DFT results

At the r²SCAN+rVV10 level, the R-3m KHoS$_{2}$(10-14)/Fm-3m Li$_{2}$Se(110) interface shows an interfacial work of separation of 0.69 J/m2, a closest atomic contact across the interface of 2.48 Å and an interfacial dipole energy of -0.88 eV. According to r²SCAN+SOC, hexagonal LaMn$_{2}$Ni$_{3}$ (space group P6/mmm) has a magnetocrystalline anisotropy constant of -0.75 MJ/m³ and a spin magnetization μ₀M of 1.05 T. At the r2SCAN meta-GGA level, the (10-11) surface of Sr3(BO3)P (space group P63/mmc) (ending in half a plane of P over Sr) shows a γ$_{surf}$ of 1.04 J/m2. According to r2SCAN meta-GGA, pyrite-type GeN$_{2}$ (-3% uniaxial strain along [111], other dimensions held) (remark: doubtful) has a direction-averaged hole mass m$_{h}$ (harmonic mean) of 0.492 m_e. According to r²SCAN+rVV10, α-plumbous oxide (space group P4/nmm) has a calculated band gap of 1.49 eV. When PbO (P4/nmm) is measured, the band gap is 1.92 eV (α-PbO litharge, tetragonal). At the HSE06 hybrid DFT level, Ca3ZrTiRuO9 (space group Amm2) (remark: doubtful: it includes the strain energy of another functional's geometry) shows a heat of formation of -2.75 eV atom⁻¹. According to HSE06 hybrid DFT, Zn vacancy in Zn2Ge2AsP3 (space group C2) (remark: further charges may be stable) has a double donor level (+/2+) above E$_{v}$ of 0.14 eV, a double donor level (+/2+) below E$_{c}$ of 1.66 eV, a donor level (0/+) above E$_{v}$ of 0.31 eV, a donor level (0/+) below E$_{c}$ of 1.48 eV, a transition level (2-/0) above E$_{v}$ of 0.42 eV and a transition level (2-/0) below E$_{c}$ of 1.38 eV. According to PET-OMat-S (machine-learned potential), rhombohedral Ga$_{2}$GeS (space group R-3m) has a lowest q = 0 optical phonon frequency ν$_{opt}$ (minus sign if imaginary) of 87.64 cm⁻¹. At the r2SCAN meta-GGA level, monoclinic Sr$_{2}$Ca$_{3}$Ga$_{2}$ (space group C2/m) (remark: metallic, and in good metals electrons carry most of the heat) shows a B/G of 1.78, a speed of sound (longitudinal) of 3.69 km s⁻¹, a transverse speed of sound of 2.09 km s⁻¹, an average speed of sound of 2.33 km s⁻¹, a Debye temperature T$_{D}$ of 210 K and a minimum lattice contribution to the thermal conductivity of 0.40 W/(m K). According to TM, hexagonal ZnAl$_{2}$B$_{6}$ (space group P6/mmm) (P6/mmm order with 50% unlike pairs) has an atomic volume of 8.5 A^3/atom. According to r²SCAN+rVV10, triclinic SrAs$_{2}$Se$_{4}$ (space group P1) has a C45 of -0.6 GPa, a C46 of -0.3 GPa and a C56 of -0.2 GPa. At the r2SCAN meta-GGA level, hexagonal La$_{3}$Pt$_{2}$AgIn$_{3}$ (space group P-62m) shows a plasma frequency of 3.32 eV, a Fermi-surface rms average of v$_{F}$ of 4.74 ×10⁵ m/s, a ρλ of 23.3 ×10⁻¹⁶ Ω m², a smallest principal plasma frequency of 2.23 eV, a largest principal plasma frequency of 4.81 eV and a product of bulk resistivity and mean free path (ρ$_{0λ}$) along the optimal axis of 11.5 ×10⁻¹⁶ Ω m². According to r2SCAN meta-GGA, YSi3 (space group Cmcm) has an average vacancy-set energy of 1.59 eV. At the r2SCAN meta-GGA level, tetragonal CaTiN$_{2}$ (space group P4/nmm) shows an E$_{hull}$ of 0.0 meV per atom, a cohesion energy of 5.73 eV atom⁻¹ and a D$_{calc}$ of 3.58 g/cm3. According to r2SCAN meta-GGA, orthorhombic CaIrIn$_{4}$ (space group Cmcm) has an orbital-resolved DOS at E$_{F}$ for Ca 3d (eV⁻¹ per Ca atom) of 0.34, an orbital-resolved DOS at E$_{F}$ for Ir 5d (eV⁻¹ per Ir atom) of 0.46, an orbital-resolved DOS at E$_{F}$ for In 5s (eV⁻¹ per In atom) of 0.058 and an orbital-resolved DOS at E$_{F}$ for In 5p (eV⁻¹ per In atom) of 0.34. According to r2SCAN meta-GGA, orthorhombic La$_{2}$YbNiPt$_{2}$Pb$_{3}$ (space group Amm2) has a magnetic moment per atom of 0.00 μ_B/atom. According to r2SCAN meta-GGA, zinc replacing aluminum adjacent to zinc replacing aluminum in α-aluminum(III) oxide (space group R-3c) has an E$_{bind}$ for Zn$_{\mathrm{Al}}$[+] + Zn$_{\mathrm{Al}}$[+] -> (Zn$_{\mathrm{Al}}$–Zn$_{\mathrm{Al}}$)[2+] (> 0 is attractive) of -0.27 eV, an E$_{bind}$ for Zn$_{\mathrm{Al}}$[0] + Zn$_{\mathrm{Al}}$[+] -> (Zn$_{\mathrm{Al}}$–Zn$_{\mathrm{Al}}$)[+] (> 0 is attractive) of 0.21 eV, an E$_{bind}$ for Zn$_{\mathrm{Al}}$[0] + Zn$_{\mathrm{Al}}$[0] -> (Zn$_{\mathrm{Al}}$–Zn$_{\mathrm{Al}}$)[0] (> 0 is attractive) of 0.19 eV, an E$_{bind}$ for Zn$_{\mathrm{Al}}$[-] + Zn$_{\mathrm{Al}}$[0] -> (Zn$_{\mathrm{Al}}$–Zn$_{\mathrm{Al}}$)[-] (> 0 is attractive) of 0.24 eV and an E$_{bind}$ for Zn$_{\mathrm{Al}}$[-] + Zn$_{\mathrm{Al}}$[-] -> (Zn$_{\mathrm{Al}}$–Zn$_{\mathrm{Al}}$)[2-] (> 0 is attractive) of -0.47 eV. According to r2SCAN meta-GGA, Mn6ZnP4 (space group P-6m2) has a mean Bader charge on manganese atoms of 0.69 e, a mean Bader charge on zinc atoms of 0.56 e and a mean Bader charge on phosphorus atoms of -1.17 e. According to r2SCAN meta-GGA, tetragonal Ti$_{4}$ZnAl$_{3}$ (space group P4/mmm) has a logarithmic volume derivative of the magnetic moment of 1.10 and a hydrostatic bulk modulus of 118 GPa. According to revPBE0+SOC, KNaCdSnS4 (space group I-4) has a calculated band gap of 3.83 eV. At the r²SCAN+rVV10 level, the Pnma YF$_{3}$(010)/I4/mmm Ba$_{2}$ZnN$_{2}$(001) interface shows an interfacial work of separation of 0.37 J/m2, a closest atomic contact across the interface of 2.81 Å and an interfacial dipole energy of 0.07 eV. At the SG4 level, the (11-20) surface of TaNbInC (space group P-6m2) (4.7 Å film) (remark: doubtful: it includes the strain energy of another functional's geometry) shows a γ$_{surf}$ of 2.52 J/m2. According to r²SCAN with HSE06 band edges, carbon replacing antimony in half-Heusler TmPtSb (remark: 4f levels left out) has an acceptor level (-/0) above E$_{v}$ of 0.01 eV and an acceptor level (-/0) below E$_{c}$ of 0.60 eV. At the r2SCAN meta-GGA level, cubic AgAuTe (space group F-43m) shows a plasma frequency of 0.46 eV, a Fermi-surface rms average of v$_{F}$ of 2.25 ×10⁵ m/s and a ρλ of 584 ×10⁻¹⁶ Ω m².